First-principles data

Crystal & Symmetry & Theory & Remark & Mixing energy relative to Y$_2$BiO$_2$ and Y$_2$AsO$_2$ in the I4/mmm structure [meV per atom] \\
\hline
BiY$_4$AsO$_4$ & No. 65 & HSE12s & doubtful: the cell and its end members may not have kept one structure & 10.68 \\